Simulation summary

Task: estimate the r²SCAN result for SrFeZr₂N₄ (strontium iron zirconium nitride) [Cmcm, No. 63].
Answer: energy above the convex hull 0.0 meV/atom, crystal binding energy relative to isolated atoms 6.00 eV atom⁻¹, Fermi-level density of states 0.27 per eV per atom, unrenormalised electronic heat capacity coefficient 5.12 mJ/(mol K²) and density 6.07 g/cm^3

Task: estimate the PBEsol+DMFT result for VPd7 [Fm-3m].
Answer: Sommerfeld coefficient γ 31.312 mJ/(mol K²)

Task: estimate the GGA-PBEsol result for AlBiO₄ (aluminum bismuth oxide) [Cmmm, No. 65].
Answer: frequency of the lowest Γ-point optical mode (negative values denote imaginary frequencies) 103.8 1/cm, α_V/3 (300 K) 4.996 10⁻⁶/K, average Grüneisen parameter at 300 K 0.976, isobaric heat capacity at 300 K 112.68 J/(mol K) and absolute entropy at 298.15 K 107.64 J/(mol K)

Q: What does PBEsol+DMFT give for PdPtBi₂O₈ (palladium platinum bismuth oxide) [P2/m, No. 10] ((100) in-plane biaxial strain of -0.5%) (remark: doubtful: the cells may differ in a second way, such as a distortion that only some of them made, so their differences needn't come from the stated change)?
A: The Sommerfeld coefficient γ is 11.34 mJ/(mol K²).

Task: estimate the r²SCAN result for CeCu₆O₈I [Fm3̄m, No. 225].
Answer: energy above the convex hull 5 meV/atom, crystal binding energy relative to isolated atoms 4.48 eV atom⁻¹, Fermi-level density of states 0.10 per eV per atom, unrenormalised electronic heat capacity coefficient 3.7 mJ/(mol K²), density 6.36 g/cm^3 and energy of formation including the spin-orbit interaction -1.271 eV atom⁻¹

Task: estimate the r²SCAN result for TiNb₂Ir intermetallic [P4₂/mmc, No. 131].
Answer: energy above the convex hull 0.0 meV/atom, crystal binding energy relative to isolated atoms 6.72 eV atom⁻¹, Fermi-level density of states 0.55 per eV per atom, unrenormalised electronic heat capacity coefficient 5.16 mJ/(mol K²), density 10.64 g/cm^3 and energy of formation including the spin-orbit interaction -0.565 eV atom⁻¹

Task: estimate the r2SCAN+rVV10 result for BTe [R3̄m, No. 166].
Answer: C_v(50 K) 10.0 J/(mol K), C_v(100 K) 20.0 J/(mol K), C_v(200 K) 31.2 J/(mol K), C_v(298 K) 38.0 J/(mol K), C_v(600 K) 45.8 J/(mol K) and C_v(1000 K) 48.4 J/(mol K)

Task: estimate the r2SCAN+U result for MnSnTeO₆ [P3̄1c, No. 163].
Answer: C_v(50 K) 23.4 J/(mol K), C_v(100 K) 63.9 J/(mol K), C_v(200 K) 127.8 J/(mol K), C_v(298 K) 165.6 J/(mol K), C_v(600 K) 206.1 J/(mol K) and C_v(1000 K) 217.8 J/(mol K)

Task: estimate the PBEsol+DMFT result for Ti₇Co₆ intermetallic [R3̄m, No. 166].
Answer: Sommerfeld coefficient γ 40.74 mJ/(mol K²)

Q: What does r²SCAN give for Sc3Mn2Co7 [R-3m]?
A: The energy above the convex hull is 47 meV/atom, the crystal binding energy relative to isolated atoms is 4.52 eV atom⁻¹, the Fermi-level density of states is 0.78 per eV per atom, the unrenormalised electronic heat capacity coefficient is 22.0 mJ/(mol K²) and the density is 6.58 g/cm^3.

Experiment gives K3Bi (P63/mmc) a standard entropy of 198 J/(mol K) (298 K).
Q: What does GGA-PBEsol give for hexagonal K₃Bi [P6₃/mmc, No. 194]?
A: The absolute entropy at 298.15 K is 215.08 J/(mol K).

Q: What does r²SCAN give for La₂CuN₂F₂ [I4/mmm, No. 139]?
A: The C_v(50 K) is 30.8 J/(mol K), the C_v(100 K) is 82.6 J/(mol K), the C_v(200 K) is 134.4 J/(mol K), the C_v(298 K) is 153.3 J/(mol K), the C_v(600 K) is 168.7 J/(mol K) and the C_v(1000 K) is 172.2 J/(mol K).

Task: estimate the r2SCAN+rVV10 result for Ba₃Au₂Zn₂As₄ (barium gold zinc arsenide) [P3̄m1, No. 164].
Answer: energy above the convex hull 43 meV/atom, crystal binding energy relative to isolated atoms 3.65 eV atom⁻¹, Fermi-level density of states 0.04 per eV per atom, unrenormalised electronic heat capacity coefficient 1.0 mJ/(mol K²), density 7.22 g/cm^3 and energy of formation including the spin-orbit interaction -0.935 eV atom⁻¹

Q: What does r²SCAN give for BaCuThS4 [P21/m]?
A: The energy above the convex hull is 24 meV/atom, the crystal binding energy relative to isolated atoms is 5.17 eV atom⁻¹, the Fermi-level density of states is 0.10 per eV per atom, the unrenormalised electronic heat capacity coefficient is 1.54 mJ/(mol K²), the density is 5.65 g/cm^3 and the energy of formation including the spin-orbit interaction is -1.787 eV atom⁻¹.

Task: estimate the r2SCAN, harmonic, at constant volume result for TiTaAuB [Cmcm].
Answer: constant-volume heat capacity at 298 K (r2SCAN, harmonic approximation) 84.4 J/(mol K)

Q: What does PBEsol+DMFT give for ScCoRhSn intermetallic [Pmmm, No. 47] (remark: doubtful: the result may owe much to the strain of another method's geometry)?
A: The Sommerfeld coefficient γ is 18.880 mJ/(mol K²).